formula, space group, functional, result
tetragonal ordered Zr0.5Ti0.5O2, "I-4m2, no. 119", LDA, cell volume 150.1 Å³; number of atoms in the cell 12; volume per atom 12.51 Å³
tetragonal Sr2PtAgN, "P4/mmm, no. 123", HSE03, unit-cell volume (Z = 1) 113.8 Å³
tetragonal ZrPd6In, "P4/mmm, no. 123", r²SCAN, volume of the conventional unit cell 128.0 Å³; number of atoms in the cell 8
rhombohedral ordered Ba0.75Sr0.25O, "R3m, no. 160", HSE06, "volume of the unit cell (hexagonal axes, 24 atoms) 487.7 Å³"
Ru2AlSi2, P-3m1, r²SCAN, unit cell volume (5 atoms) 71.47 Å³; volume per atom 14.29 Å³
monoclinic Na3LiNp2O6, "C2/m, no. 12", r2SCAN+U, unit cell volume 329.5 Å³; number of formula units Z 2
monoclinic Fe2Pd4SeS3, "Cm, no. 8", r²SCAN, cell volume 308.4 Å³; number of formula units Z 2
rhombohedral ordered NiS0.5Se0.5, "R-3m, no. 166", PBEsol, "cell volume (hexagonal axes, 12 atoms) 163.0 Å³"
monoclinic NbNi5, "C2/m, no. 12", PET-OMat-S (machine-learned potential), cell volume V 142.3 Å³; number of formula units Z 2
BaZnGa, Imm2, r2SCAN+rVV10, cell volume V 305.9 Å³; number of formula units Z 4; volume per atom 25.49 Å³
cubic HfPdCu4, "F-43m, no. 216", SOGGA11, unit-cell volume (24 atoms) 346.7 Å³; volume per atom 14.45 Å³
trigonal Ba2NiCu3Si2, "P3m1, no. 156", SG4, unit cell volume 162.2 Å³; number of formula units Z 1; volume per atom 20.28 Å³
monoclinic Cr2Ta2C3, "C2/m, no. 12", r2SCAN+rVV10, unit cell volume 150.4 Å³; number of formula units Z 2
tetragonal Sr2HfZrO6, "P4/mmm, no. 123", SevenNet-0 (machine-learned potential), volume of the unit cell 145.0 Å³; number of formula units Z 1
cubic SnSe, "P2_13, no. 198", r²SCAN, volume of the unit cell 1852 Å³; number of formula units Z 32
Bi3Se2S2, C2/m, PBEsol, unit cell volume 410.3 Å³; number of atoms in the cell 14
Cs3KAuI2Cl, Pm, r²SCAN, cell volume (8 atoms) 389.7 Å³; volume per atom 48.71 Å³
tetragonal MoIrRh3Ni3, "P-4m2, no. 115", MACE-MPA-0 (machine-learned potential), unit cell volume (8 atoms) 106.4 Å³
tetragonal Tc5Si3, "I4/mcm, no. 140", r²SCAN, volume of the conventional unit cell (Z = 4) 425.0 Å³; volume per atom 13.28 Å³
cubic Ni2AgSn, "Fm-3m, no. 225", PBEsol, unit cell volume (16 atoms) 225.7 Å³
cubic AuCr4S8, "F-43m, no. 216", r²SCAN, unit cell volume (Z = 4) 970.3 Å³
tetragonal SiS2, I-42d, vdW-DF-cx, cell volume V (Z = 4) 256.8 Å³
monoclinic Li2CuTaS4, "Pc, no. 7", r²SCAN, volume of the conventional unit cell 330.5 Å³; number of atoms in the cell 16
tetragonal Ta5NbRu2, "I4/mmm, no. 139", HISS, cell volume V 266.8 Å³; number of formula units Z 2
zincblende Sn0.5Ge0.5, -, GFN1-xTB (tight binding), unit cell volume 226.2 Å³; number of atoms in the cell 8
InSe, Pnnm, optB88-vdW, cell volume V 220.8 Å³; number of formula units Z 4
orthorhombic CoNi4Cu3, "Cmmm, no. 65", PET-OMat-S (machine-learned potential), volume of the unit cell (16 atoms) 178.0 Å³
ilmenite-type NaNbO3, "R-3, no. 148", HSE06+D3, "cell volume V (hexagonal axes, 30 atoms) 369.9 Å³"
monoclinic CdNp4O12, "C2/m, no. 12", r2SCAN+U, unit cell volume (34 atoms) 545.7 Å³
B1 RbF, -, PBEsol, cell volume V 176.5 Å³; number of formula units Z 4
Ta3Hf4VSi8, Pmm2, PET-OMat-S (machine-learned potential), unit cell volume (Z = 1) 266.8 Å³; volume per atom 16.67 Å³
pyrite-type ZnSe2, -, WC, unit-cell volume (Z = 4) 249.6 Å³; volume per atom 20.80 Å³